Simulation summary

Task: estimate the r²SCAN+U result for the magnesium titanium tantalum oxide Mg<sub>2</sub>TiTa<sub>2</sub>O<sub>8</sub> (space group C2/c, monoclinic).
Answer: avg. Bader charge (Mg) 1.76 e, avg. Bader charge (Ti) 1.70 e, avg. Bader charge (Ta) 2.96 e and avg. Bader charge (O) -1.39 e

Task: estimate the GW (G₀W₀@r²SCAN) result for Li<sub>4</sub>CuNBrCl (space group Imm2, orthorhombic).
Answer: calculated direct gap E<sub>g</sub>,dir 2.221 eV

Task: estimate the r2SCAN result for La<sub>2</sub>O<sub>2</sub>(SeO<sub>4</sub>) (space group C2/c, monoclinic).
Answer: slope of E<sub>g</sub> versus pressure 1.8 meV/GPa, calculated band gap volume deformation potential -0.20 eV, calculated V(∂E<sub>g</sub>^dir/∂V) -0.16 eV and bulk modulus (K) 109 GPa

Task: estimate the HSE06 result for Al<sub>4</sub>N<sub>2</sub>PSb (space group Amm2, orthorhombic).
Answer: calculated electronic band gap 0.00 eV

Q: What does SCAN give for CrFCl2 (space group Immm) (+2% biaxial strain in the (001) plane) (remark: doubtful)?
A: The electron effective mass m* is 1.22 mₑ.

Task: estimate the r2SCAN result for the calcium bismuth oxide CaBiO<sub>3</sub> (space group R3, rhombohedral) (at 300 K).
Answer: cubic-to-harmonic force ratio in percent at classical thermal displacements 19, 100 × τ<sub>4ph</sub>⁻¹/τ<sub>total</sub>⁻¹ for heat-carrying modes 6 and 100 × κ<sub>C</sub>/(κ<sub>P</sub> + κ<sub>C</sub>) 9

Q: What does r²SCAN+rVV10 give for LiEuPSe<sub>4</sub> (space group Ama2, orthorhombic)?
A: The E above hull is 70 meV/atom, the cohesive energy per atom is 3.67 eV atom⁻¹ and the D<sub>calc</sub> is 4.77 g cm⁻³.

Q: What does r2SCAN give for cadmium pyroniobate (space group C2/m, monoclinic)?
A: The calculated electronic band gap is 3.74 eV.

Q: What does r²SCAN+rVV10 give for the sodium silver zinc chloride NaAgZn<sub>2</sub>Cl<sub>6</sub> (space group C2/c, monoclinic)?
A: The effective mass of conduction electrons along a direction inclined 12° to the reciprocal lattice vector a* is 0.37 mₑ, the electron effective mass along b is 0.40 mₑ and the electron effective mass at 12° from the c axis is 0.41 mₑ.

Task: estimate the r2SCAN result for the iron cobalt arsenide FeCoAs<sub>4</sub> (space group P2/m, monoclinic).
Answer: local magnetic moment on Fe -0.81 μ_B and local magnetic moment on Co 0.73 μ_B

Task: estimate the r²SCAN+rVV10 result for a (111) slab of barium strontium telluride BaSr<sub>5</sub>Te<sub>6</sub> (space group C2/m, monoclinic) (terminated by Sr<sub>2</sub>Te<sub>2</sub> over BaSrTe<sub>2</sub>).
Answer: direction-averaged surface stress (tensile positive) 0.4 N/m

Q: What does r²SCAN shifted to the HSE06 gap give for NiScON (space group P4/mmm, tetragonal)?
A: The n(0) is 2.65, the optical dielectric constant is 7.03, the RI at 589 nm is 2.89, the long-wavelength birefringence is 0.083, the birefringence Δn at 589 nm is 0.171 and the threshold energy for direct absorption of 1 per micrometer is 2.52 eV.

Task: estimate the r²SCAN+rVV10 result for a (010) slab of PuBr3-type dysprosium(III) chloride (terminated by Cl over 2 Cl) (remark: 4f levels left out).
Answer: cleavage energy E<sub>cl</sub> 17.2 meV Å⁻² and direction-averaged surface stress (tensile positive) 0.1 N/m

Q: What does r²SCAN+D3(BJ) give for Zr<sub>3</sub>S<sub>3</sub>Se<sub>2</sub>Te (space group Cm, monoclinic) (-1.5% biaxial strain in the (001) plane)?
A: The maximum first-shell Se–neighbour separation r<sub>max</sub> is 2.704 Å and the strain component in the direction normal to (001) is 0.739 %.

Task: estimate the MACE-MPA-0 (machine-learned potential) result for Hf2TaAl (space group P4/mmm).
Answer: lowest zone-center optical phonon frequency (negative if imaginary) 99.25 1/cm

Q: What does r²SCAN+rVV10 give for Tl<sub>2</sub>TeS<sub>3</sub> (space group Pnma, orthorhombic) (at 300 K)?
A: The lattice thermal conductivity (k<sub>L</sub>) is 0.61 W/m-K, the κ<sub>L</sub> (isotopically pure) is 0.61 W/m-K, the κ<sub>ph</sub> with boundary scattering for 100 nm grains is 0.52 W/m-K, the lattice thermal diffusivity (D<sub>lat</sub>) is 0.42 mm²/s, the C<sub>V</sub> is 1.45 MJ/(m³ K) and the heat-capacity-weighted mean anharmonic linewidth relative to frequency (%) is 5.7.

Q: What does r²SCAN+U give for MgCrP<sub>2</sub>O<sub>7</sub> (space group P2<sub>1</sub>/c, monoclinic)?
A: The electric field gradient V<sub>zz</sub> at Mg is 2.43 ×10²¹ V/m², the EFG asymmetry parameter η at the Mg site is 0.27, the absolute value of the nuclear quadrupole coupling constant of magnesium is 11.7 MHz, the highest zero-field quadrupole resonance frequency of the Mg nuclei is 3.46 MHz, the electric field gradient V<sub>zz</sub> at Cr is -5.64 ×10²¹ V/m² and the EFG asymmetry parameter η at the Cr site is 0.49.

Q: What does r²SCAN+U give for PuTiO<sub>3</sub>Cl (space group C2/m, monoclinic)?
A: The magnitude of the spin contribution to the plutonium magnetic moment in the presence of SOC is 4.13 μ_B and the total spin magnetic moment with spin-orbit coupling is 4.85 μB per formula unit.

Task: estimate the r²SCAN+rVV10 result for cubic NbC(100) on orthorhombic WP<sub>2</sub>(010).
Answer: work of separation 1.50 J/m2, shortest nearest-neighbour distance across the interface 1.76 Å and contact potential V<sub>c</sub> -1.24 eV

Q: What does r²SCAN+U+rVV10 shifted to the HSE06 gap give for manganese tetrafluoride (space group Cmce, orthorhombic)?
A: The threshold energy for direct absorption of 1 per micrometer is 3.18 eV, the calculated energy difference ΔE (absorption onset minus band gap) is 0.22 eV, the threshold energy for direct absorption of 10 per micrometer is 4.11 eV, the direct optical absorption coefficient α at λ = 589 nm is 0.00 per μm and the ideal solar conversion efficiency of a 0.5 micron thick PV cell without phonon-assisted absorption is 2.7 %.

Task: estimate the r²SCAN+SOC result for KLiHgF6 (space group P312).
Answer: cell volume per atom 16.1 Å³ per atom

Task: estimate the r2SCAN result for the palladium rhodium titanium selenide PdRhTiSe<sub>4</sub> (space group Cm, monoclinic).
Answer: ⟨V<sub>Bader</sub>⟩(Pd) 17.1 Å³, ⟨V<sub>Bader</sub>⟩(Rh) 15.4 Å³, ⟨V<sub>Bader</sub>⟩(Ti) 9.7 Å³ and ⟨V<sub>Bader</sub>⟩(Se) 23.3 Å³

Q: What does r2SCAN give for the (10-2) surface of SmMoO4F (space group P21/c) (remark: 4f levels left out)?
A: The surface ionisation energy is 7.86 eV.

Q: What does r2SCAN give for the actinium silver fluoride AcAg<sub>2</sub>F<sub>6</sub> (space group C2/m, monoclinic)?
A: The local magnetic moment on Ag is 0.31 μ_B.

Task: estimate the r²SCAN+rVV10 result for I4/mmm HfH2(101) on Pnma CaSnO3(010).
Answer: shortest nearest-neighbour distance across the interface 1.93 Å and interfacial dipole energy -0.0691 eV

Q: What does HSE06 give for Ga2STe2 (space group I41md)?
A: The calculated direct gap E<sub>g</sub>,dir is 1.759 eV.

Task: estimate the r2SCAN result for LuNi intermetallic (space group Pnma, orthorhombic).
Answer: cell volume per atom 18.5 Å³ per atom

Task: estimate the r2SCAN result for Ba<sub>2</sub>PdGa<sub>3</sub> intermetallic (space group Pmm2, orthorhombic).
Answer: ρ × λ (worst axis) 311 ×10⁻¹⁶ Ω m²

Q: What does r2SCAN give for the cobalt indium chromium selenide CoInCr<sub>4</sub>Se<sub>8</sub> (space group F-43m, cubic) (at 600 K)?
A: The frequency below which phonons contribute 50% of κ<sub>L</sub> in 100 nm grains is 49 1/cm and the frequency below which phonons contribute 90% of κ<sub>L</sub> in 100 nm grains is 137 1/cm.

Q: What does HSE06 give for a (11-20) slab of strontium palladium oxide Sr<sub>4</sub>PdO<sub>6</sub> (space group R-3c, rhombohedral) (terminated by 2 Sr over 2 O, from the bulk band edges)?
A: The surface electron affinity is 1.14 eV.

Task: estimate the r2SCAN result for Sr4Zn2In (space group R-3m).
Answer: density of states at the Fermi level 0.78 per eV per atom

Q: What does r²SCAN+rVV10 give for Rb2TlAs2Cl9 (space group P-3m1)?
A: The D<sub>calc</sub> is 3.67 g cm⁻³, the formation energy with respect to competing phases is 1 meV/atom and the cohesive energy per atom is 2.95 eV atom⁻¹.